IrPdAl2 (space group P4/mmm) by DFT-r2SCAN -> interband ε2 (0.5 eV) 24, interband ε2 (0.75 eV) 33, interband ε2 (1 eV) 19, interband ε2 (1.25 eV) 13, interband ε2 (1.5 eV) 9.1, interband ε2 (2 eV) 6.7
tetragonal AgKC$_{2}$ (space group P4/mmm, #123) by PET-OMAD-S (machine-learned potential) -> volume 23 Å³ per atom
tetragonal Bi$_{5}$In$_{2}$Ga$_{3}$ (space group I$\bar{4}$m2, #119) by DFT (LDA) -> lowest optical phonon at the zone centre (negative if imaginary) 24.17 cm⁻¹
orthorhombic MnSrN$_{2}$ (space group Cmce, #64) by DFT-r2SCAN -> formation energy -0.8 eV per atom
hexagonal lanthanum oxide (space group P$\bar{3}$m1, #164), substitutional Sr impurity at the La site neighboring a substitutional Y impurity at the La site by PBE0 -> binding energy (positive if they attract) (Sr_La(0) + Y_La(0) → Sr_La–Y_La(0)) 0.17 eV, binding energy (positive if they attract) (Sr_La(-1) + Y_La(0) → Sr_La–Y_La(-1)) 0.01 eV
orthorhombic Ag$_{5}$SiS$_{4}$ (space group Pmmn, #59) by DFT-r2SCAN -> nearest neighbours (Si–S) 2.13 Å, nearest neighbours (Ag–S) 2.54 Å
tetragonal CaSr$_{4}$Te$_{5}$ (space group I4/mmm, #139) by r2SCAN+rVV10 -> energy above hull 10 meV/atom, cohesive energy 4.26 eV/atom, density 4.73 g/cm³, formation energy with spin-orbit coupling -1.999 eV/atom
ZnHgS2 (space group P21/m), on the lattice of CdHgS2 by rev-vdW-DF2 -> computed band gap 0.8 eV